DFT results

Rb2NiWS4 (Fddd) / r2SCAN+rVV10 / conduction-band effective mass: 1.80 m0
C6H18F4GeP2 (P2_1/c) / r2SCAN+rVV10 / conduction-band effective mass: 2.00 m0
PbAs2O6 (P-31m), using the PbV2O6 cell parameters / r²SCAN / conduction-band effective mass: 0.38 m0
BaAlBO4 (Cm) / r²SCAN / conduction-band effective mass: 0.52 m0
CsTlIn2Cl4 (P2/m) / GGA-PBEsol (remark: doubtful) / conduction-band effective mass: 0.42 m0
RbAtBr2 (R-3m) / r2SCAN+rVV10 / conduction-band effective mass: 0.80 m0
MnFeF4 (Pnc2) / r2SCAN+U / conduction-band effective mass: 0.53 m0
RbCaAlS3 (Cmcm) / r2SCAN+rVV10 / conduction-band effective mass: 0.49 m0
Be2Mg2OTe3 (P-4m2) / r²SCAN / conduction-band effective mass: 0.33 m0
zinc aluminum telluride (P-42m) / r2SCAN+rVV10 / conduction-band effective mass: 0.46 m0
CdHg2S2Se (Cmc21) / r²SCAN (remark: doubtful: the gap is so narrow that the bands may be inverted) / conduction-band effective mass: 0.03 m0
Fr3PaSe4 (Cmmm) / r2SCAN+rVV10 / conduction-band effective mass: 6.50 m0
GeSn3S7Se (R3m), using the HfSn3S7Se cell parameters / GGA-PBEsol / conduction-band effective mass: 0.43 m0
Al6PAs2Sb3 (P3m1) / r²SCAN / conduction-band effective mass: 0.24 m0
Sc4C3 (I-43d) / HSE06 with spin-orbit coupling where it matters, over all directions / conduction-band effective mass: 0.38 m0
PmHBr2 (R3m) / r2SCAN+rVV10 / conduction-band effective mass: 1.50 m0
Mg14ZnCrO16 (Pmmm) / r2SCAN+U / conduction-band effective mass: 2.30 m0
spinel magnesium orthogermanate / r²SCAN / conduction-band effective mass: 0.36 m0
PbFePuO6 (P-31c) / r2SCAN+U / conduction-band effective mass: 7.70 m0
BeZn5O6 (P31m) / GGA-PBEsol / conduction-band effective mass: 0.22 m0
C2H18CdN2O12S2 (P-1), at p = 0.5 GPa / DFT-LDA / conduction-band effective mass: 1.07 m0
Ca2AgWO6 (P2_1/c) / r²SCAN / conduction-band effective mass: 1.70 m0
SrSnN2 (I-42d) / GGA-PBEsol / conduction-band effective mass: 0.22 m0
Ag2InGaF6 (C2/m) / r²SCAN (remark: doubtful: two programs disagree under PBEsol) / conduction-band effective mass: 0.68 m0